Calculated properties

Formula & Space group & Case & Functional & Result \\
\hline
Ba3Zn2Ga4 & Cmmm & spin-orbit: if heavy & isotropic Eliashberg theory in r²SCAN & isotropic Eliashberg T$_{c}$ 1.9 K \\
DyAgSi & P$\bar{6}$2m, No. 189 & - & r2SCAN & bulk elastic modulus 97 GPa \\
CTe2 & I-42d & no spin & r²SCAN+rVV10 & volume 24.5 Å³ per atom \\
TiRu$_{3}$O$_{8}$ & Immm, No. 71 & - & r2SCAN & heat of formation -1.68 eV per atom \\
Lu$_{2}$RuO$_{6}$ & Pbca, No. 61 & - & r2SCAN & volume 12.2 Å³ per atom \\
BaCuIn$_{4}$ & Pmma, No. 51 & - & r2SCAN & minimum Cu–In interatomic distance 2.60 Å; minimum Ba–Cu interatomic distance 3.57 Å \\
ScRhZn$_{11}$ & C2/m, No. 12 & - & r2SCAN & stiffness matrix element C$_{46}$ -0.9 GPa \\
Ca$_{2}$CoRhSn$_{4}$ & Amm2, No. 38 & - & r2SCAN & G 39.2 GPa; E 97.6 GPa; ν 0.25; mass density 6.83 g cm⁻³; bulk modulus (K) 62.0 GPa; Ranganathan–Ostoja-Starzewski anisotropy index 0.83 \\